Calculated properties

Calculations on Ge2SeSF4 (Imm2) with r2SCAN+D4 yield a unit-cell volume of 288.8 Å³ and a number of formula units Z of 2. Calculations on CaLaAl2Si2 (P-3m1) with WC yield a unit cell volume of 132.5 Å³ and a number of atoms in the cell of 6. Calculations on MgTlO6Cl (P312) with SCAN yield a unit-cell volume of 97.10 Å³ and a number of formula units Z of 1. With GFN1-xTB (tight binding), we obtain for rhombohedral niobium disulfide (R-3m, #166) a cell volume V (hexagonal axes, Z = 3) of 144.4 Å³.